Calculated properties

formula & symmetry & theory & N(E$_F$) including spin-orbit coupling [per eV per atom] \\
\hline
Pd$_7$PtCu$_4$ & P$\bar{1}$ & r2SCAN & 1.05 \\
PdAu2Zn8 & Imm2 & r2SCAN & 0.25 \\